DFT results

PET-OMat-S (machine-learned potential) gives D03 Fe3Ga a unit-cell volume (16 atoms) of 190.1 Å³ and a volume per atom of 11.88 Å³.
PBEsol gives MoAs (P-6m2) a unit-cell volume of 31.69 Å³, a number of atoms in the cell of 2 and a volume per atom of 15.84 Å³.
EAM (force field) predicts that Pt has a unit-cell volume (4 atoms) of 60.24 Å³.
r2SCAN-L gives TaMo7 (Im-3m) a unit-cell volume (Z = 2) of 257.0 Å³.